With r²SCAN+rVV10, we obtain for Cs4La3CeTe8 (space group R-3m, rhombohedral) a net spin moment of 0.06 Bohr magnetons per atom.

Calculations on Y4UP5 (space group Immm, orthorhombic) with r2SCAN yield a Drude plasma energy ħΩ_p of 1.81 eV, an RMS Fermi velocity of 4.11 ×10⁵ m/s, a ρ_0 × λ of 67.6 ×10⁻¹⁶ Ω m², a minimum plasma frequency of 1.71 eV, a highest plasma frequency ω_p in any direction of 1.97 eV and a ρ × λ (best axis) of 49.9 ×10⁻¹⁶ Ω m².

Calculations on B1 ScS with r2SCAN yield a density of 3.61 g/cm³, an energy above the lowest-energy combination of other phases of 15 meV/atom and a total DOS at the Fermi energy of 0.51 per eV per atom. Experiment gives it a density of 3.66 g/cm³ (NaCl type, 298 K).

Calculations on Sc7AlN8 (space group Pmmm, orthorhombic) with r²SCAN+D3(BJ)-ATM yield a calculated width of the largest electronic gap close to E_F of 0.439 eV and a calculated E_gap (HOMO-LUMO) of 0.439 eV.

With r²SCAN+U, we obtain for a neutral O vacancy in Cu3MgFe2O8 (space group R-3m) (site 6c at 0 0 0.25, O-rich) an unrelaxed defect formation energy of 2.54 eV and a change in net magnetisation of 0.0 μB.

Calculations on Cd3HgS4 (space group R3m, rhombohedral) with Stillinger-Weber (force field) (remark: without LO-TO splitting) yield a top zone-centre optical mode of 379 cm-1.

With r2SCAN, we obtain for PdSbAs (space group P213) a Sb-site V_zz of 7.67 ×10²¹ V/m², an EFG asymmetry (Sb) of 0.00, a magnitude of C_Q(Sb) of 101 MHz, a highest Sb NQR frequency of 30.2 MHz, an As-site V_zz of 3.27 ×10²¹ V/m² and an EFG asymmetry (As) of 0.00.

Calculations on AuAsTe (space group C2/c) (temperature: 300) with r²SCAN+rVV10 yield a max. principal κ_L (300 K, BTE, r2SCAN) of 4.89 W/(m·K), an isotopically pure average lattice thermal conductivity at 300 K (r2SCAN, BTE) of 3.69 W/(m·K), a four-phonon contribution to the total scattering rate of heat-carrying phonons at 300 K (BTE, r2SCAN) of 8.7 %, a thermal-conductivity-weighted median phonon mean free path at 300 K from r2SCAN BTE calculations of 42.8 nm, a lattice thermal conductivity κ_a at 300 K from r2SCAN BTE calculations of 4.56 W/(m·K) and a r2SCAN lattice thermal conductivity κ_L in the b direction at 300 K from the phonon Boltzmann equation of 1.88 W/(m·K).

With r²SCAN+SOC, we obtain for n-type conduction in Y4AgBiS8 (space group R3m, rhombohedral) a S (300 K, doping 1e+18 cm⁻³) of -499 μV K⁻¹, a S (300 K, doping 1e+19 cm⁻³) of -305 μV K⁻¹, a S (300 K, doping 1e+20 cm⁻³) of -142 μV K⁻¹ and a S (300 K, doping 1e+21 cm⁻³) of -60 μV K⁻¹.

Calculations on In2Al2As3Sb (space group R3m) with GFN1-xTB (tight binding) yield a softest optical mode frequency at q = 0 (negative if unstable) of -37.00 cm-1.

Calculations on LaGdO2Cl2 (space group P4mm, tetragonal) with r2SCAN yield a 5d-projected electron count per La site in the occupied bands of 1.2, a band center ε_5d − E_VBM of occupied La states of -2.04 eV, a 4f-projected electron count per La site in the occupied bands of 0.2, a band center ε_4f − E_VBM of occupied La states of -1.06 eV, a 5d-projected electron count per Gd site in the occupied bands of 1.2 and a band center ε_5d − E_VBM of occupied Gd states of -1.95 eV.

Calculations on the (100) surface of Cs2AgAuCl6 (space group I4/mmm) (7.2 Å film) with r2SCAN yield a conduction band minimum below the vacuum level of 5.10 eV.

With r²SCAN shifted to the HSE06 gap+SOC, we obtain for Rb3NaAg2Bi2 (space group Pm, monoclinic) a RI (long-wavelength limit) of 3.00, a high-frequency dielectric constant of 8.99, a RI at 589 nm of 3.67, a Δn(λ → ∞) of 0.573, a birefringence at 589 nm of 1.315 and an E_onset (direct absorption, α = 1/μm) of 1.19 eV.

Calculations on WB4 (space group P63/mmc, hexagonal) with r2SCAN yield an unscreened Drude plasma frequency ħω_p of 3.32 eV, a lowest unscreened intraband plasma energy over electric-field directions of 2.23 eV, a solar absorptance of an opaque sample of 50 %, a luminous transmittance of a 10 nm thick film of 25 %, a width of the hyperbolic region of 0.00 eV and an average interband ε₂ between 800 and 2500 nm of 27.

With r²SCAN+rVV10 with HSE06 band edges, we obtain for cubic InAs (110) covered by cubic SrMg (110) (remark: this method failed a lab check: a barrier's change between two metals on one substrate) a Schottky barrier height for electrons of -0.46 eV and a Schottky barrier height for holes of 0.75 eV.

Calculations on Ru2NiAl3 (space group P-3m1, trigonal) ((0001) in-plane biaxial strain of +3%) with HSE06 (remark: without LO-TO splitting) yield a top zone-centre optical mode of 375 cm-1.

With r2SCAN, we obtain for TiTa3In2C2 (space group P3m1, trigonal) an interband ε_2 at 0.5 eV of 50, an interband ε_2 at 0.75 eV of 33, an interband ε_2 at 1 eV of 25, an interband ε_2 at 1.25 eV of 27, an interband ε_2 at 1.5 eV of 22 and an interband ε_2 at 2 eV of 16.

With r²SCAN+rVV10, we obtain for MgHgSi2As4 (space group I-4, tetragonal) a bulk modulus B of 69 GPa.

Calculations on SrHfP2 (space group R3m, rhombohedral) with r2SCAN yield a Sr-site V_zz of -7.24 ×10²¹ V/m², an EFG asymmetry (Sr) of 0.00, a magnitude of C_Q(Sr) of 53.4 MHz, a highest Sr NQR frequency of 8.90 MHz, a Hf-site V_zz of -5.56 ×10²¹ V/m² and an EFG asymmetry (Hf) of 0.00.

Calculations on the hexagonal MoTe2 (0001)/cubic Si (111) interface with r²SCAN+rVV10 yield a smallest cross-interface atomic separation of 2.82 Å.

With r2SCAN, we obtain for Co3Ga7 (space group Im-3m, cubic) a Co-site V_zz of 1.88 ×10²¹ V/m², an EFG asymmetry (Co) of 0.00, a magnitude of C_Q(Co) of 19.1 MHz and a highest Co NQR frequency of 4.10 MHz.

With r²SCAN+rVV10, we obtain for amorphous Zr36Ta30Ge22Te12 oxide (remark: a learned potential made the glass; this method failed its lab check; its conductivities tend to be low) a κ_AF at 300 K of 0.707 W/(m·K) and a thermal diffusivity coefficient at 300 K of 0.316 mm²/s.

With r²SCAN+U+rVV10, we obtain for RbAgCoCl4 (space group P21/m, monoclinic) a net spin moment of 0.00 Bohr magnetons per atom.

With r2SCAN, we obtain for Gd3Pt (space group Pnma) a net spin moment of 5.95 Bohr magnetons per atom.